Simulation summary

Calculations on a rhombohedral Bi₂Se₃(0001)/hexagonal K₃P(0001) stack with r2SCAN+rVV10 yield a work of separation of 0.649 J/m² and a shortest distance across of 3.22 Å.
Calculations on ScZr3Zn8 (space group R3m) with r2SCAN yield a formation energy of -0.37 eV/atom.